Ca3Sr2O5 (C2/m, #12)
functional: r2SCAN
unit cell volume: 303.0 Å³
number of atoms in the cell: 20

TcMo2B2 (P4/mbm, #127)
functional: r2SCAN
unit cell volume (10 atoms): 110.9 Å³

AlGaP2 (Cm, #8)
functional: PET-OMAD-S (machine-learned potential)
unit cell volume: 487.0 Å³
number of atoms in the cell: 24
volume per atom: 20.29 Å³

PZT 50/50 (Pmm2, #25)
functional: RPBE
remark: doubtful: it relaxed to a cell whose proportions differ from the given one's by over 8%
unit cell volume (10 atoms): 154.6 Å³

TiFe2Al (P4/mmm)
functional: PET-OMat-S (machine-learned potential)
unit cell volume (Z = 1): 49.70 Å³
volume per atom: 12.42 Å³

SbS (P-3m1, #164)
functional: HSE06+D3(BJ)
unit cell volume (12 atoms): 286.9 Å³

InNbTi2 (P4/mmm, #123)
functional: PBEsol
unit cell volume: 70.97 Å³
number of formula units Z: 1

C8H4Cr2Se8P2 (Cmce, #64)
functional: r2SCAN+rVV10
unit cell volume (96 atoms): 2181 Å³

MgSnSeTe (P3m1, #156)
functional: RPBE
unit cell volume: 143.3 Å³
number of atoms in the cell: 4
volume per atom: 35.84 Å³

VBiS4 (P2/m, #10)
functional: PBE+D3(BJ)
unit cell volume (Z = 1): 121.2 Å³
volume per atom: 20.20 Å³

TaZr3Si3Ge (Pmm2)
functional: PET-MAD-S 1.6 (machine-learned potential)
unit cell volume (8 atoms): 142.9 Å³

Al2BaTeO6 (P4mm, #99)
functional: r2SCAN
unit cell volume (10 atoms): 114.3 Å³
volume per atom: 11.43 Å³